Calculated properties

hexagonal Ni₇Cu₂ (space group P6̄2m) was studied in PBEsol+DMFT, where its electronic specific-heat coefficient γ equals 171.45 mJ/(mol K²).

Within PBEsol+DMFT, C15 TaV₂ (space group Fd3̄m) is found to have an electronic specific-heat coefficient γ of 17.646 mJ/(mol K²).

rhombohedral Y₂ScNi₉ (space group R3̄m) (at p = 6 GPa) was studied in PBEsol+DMFT, where its electronic specific-heat coefficient γ equals 40.81 mJ/(mol K²).

SrTiNiAs2 (space group I-4m2) was studied in PBEsol+DMFT, where its electronic specific-heat coefficient γ equals 1.210 mJ/(mol K²).

Within PBEsol+DMFT, tetragonal Co₄Pt₅Cu (space group P4/mmm) (+3% (001) biaxial strain, out-of-plane dimension fixed) is found to have an electronic specific-heat coefficient γ of 240.4 mJ/(mol K²).

Within PBEsol+DMFT, tetragonal Zn₂RhCu (space group P4mm) is found to have an electronic specific-heat coefficient γ of 4.104 mJ/(mol K²).

Within PBEsol+DMFT, tetragonal TiPd₂ (space group I4/mmm) is found to have an electronic specific-heat coefficient γ of 5.160 mJ/(mol K²).

Within PBEsol+DMFT, tetragonal Ta₈MnFeP₂ (space group P4/m) (superlattice with 2/2 periodicity) is found to have an electronic specific-heat coefficient γ of 37.86 mJ/(mol K²).

A (001) slab of monoclinic IrCo₂ (space group C2/m) (11.6 Å thin film) was studied in PBEsol+DMFT, where its electronic specific-heat coefficient γ equals 41.37 mJ/(mol K²).

trigonal MoPd₃Si₅ (space group P3m1) was studied in PBEsol+DMFT, where its electronic specific-heat coefficient γ equals 10.872 mJ/(mol K²).

Within PBEsol+DMFT, tetragonal VMoNi₁₂InGa (space group I4mm) is found to have an electronic specific-heat coefficient γ of 33.17 mJ/(mol K²).

rhombohedral NiAgCu₃ (space group R3m) was studied in PBEsol+DMFT, where its electronic specific-heat coefficient γ equals 9.710 mJ/(mol K²).